| compound | space group | case | functional | remark | result |
|---|---|---|---|---|---|
| Yb2PdGe6 | Cmce | - | DFT (r2SCAN) | - | interband ε2 (3 eV) 17; interband ε2 (5 eV) 9.4 |
| In$_{5}$Cu$_{3}$Co$_{2}$ | #156 | under 16 GPa pressure | MS-B86bl | - | magnetic moment 0.22 μB/atom |
| digallium pentatelluride | #87 | - | r2SCAN + SOC | The undoped crystal's own electrons and holes change the coefficient by 10 μV/K or more up to 10¹⁸ per cm³ at 900 K, and the second set's often at heavier doping and lower temperature too. Those values hang on the gap, and on giving electrons and holes the same relaxation time. r2SCAN usually makes a gap too narrow. HSE06 gives these bands a gap of 1.44 eV | undoped Seebeck coefficient (a, 600 K) -51 μV/K; undoped Seebeck coefficient (a, 900 K) -7 μV/K; undoped Seebeck coefficient (c, 600 K) -918 μV/K; undoped Seebeck coefficient (c, 900 K) -638 μV/K |
| V$_{3}$Ba$_{5}$O$_{12}$F | #176 | O-on-F antisite defect | r2SCAN with HSE06 band edges | - | emission width at 300 K (electron capture at charge 0) 0.61 eV |
| NH4CuCl3 | P-4m2 | - | r2SCAN+U | - | calculated band gap 0.00 eV |
| Mg2Ag9Al4 | P-3m1 | - | DFT (r2SCAN) | - | field gradient Vzz (Mg) -0.41 ×10²¹ V/m²; field gradient's asymmetry (Mg) 0.00; quadrupole coupling size (Mg) 1.99 MHz; highest NQR line (Mg) 0.596 MHz |
| Cd$_{0.5}$Zn$_{0.5}$S/Ge grown on In$_{0.625}$Ga$_{0.375}$P(110) | - | - | HSE06 + SOC | - | hole barrier from the first layer into the second -2.026 eV; calculated first layer's gap 2.422 eV; calculated second layer's gap 0.499 eV |
| AgPt$_{2}$RhSc$_{4}$ | #166 | - | DFT (r2SCAN) | - | interband ε2 (3 eV) 5.5; interband ε2 (5 eV) 11 |
| RhGeTe | #4 | - | DFT (r2SCAN) | - | distance to the next valence band 0.32 eV |
| ordered Sc$_{2}$Te$_{0.5}$Se$_{2.5}$ | #5 | - | HSE03 | - | calculated smallest direct gap 1.550 eV; median energy of the optical transitions 3.968 eV |
| cubic Cu$_{3}$TaTe$_{4}$(110)/tetragonal CuInS$_{2}$(101) heterojunction | - | - | r2SCAN+rVV10 with HSE06 band edges | - | valence offset (film less substrate) 0.158 eV; conduction offset (film less substrate) 0.602 eV |
| magnesium germanium diarsenide | #122 | - | hybrid DFT (HSE06) | - | volume 24.6 Å³/atom |
| NiAs-type CuSn | - | - | hybrid DFT (HSE06) | - | formation energy -0.01 eV/atom |
| Ni$_{2}$Pd$_{2}$CoFe$_{5}$ | #123 | (001) in-plane biaxial strain of +1% | DFT (r2SCAN) | - | volume 12.4 Å³/atom |
| luzonite-type In$_{0.25}$Ga$_{0.75}$N | - | vacant N site | hybrid DFT (HSE06) | - | transition level above valence band (+3/+2) 0.22 eV; transition level below conduction band (+3/+2) 1.92 eV; transition level above valence band (+2/+1) 0.29 eV; transition level below conduction band (+2/+1) 1.85 eV; transition level above valence band (+1/0) 2.13 eV; transition level below conduction band (+1/0) 0.02 eV |
| Ti2NbAlC | P4/mmm | - | DFT (r2SCAN) | - | states at the Fermi level 0.27 per eV per atom |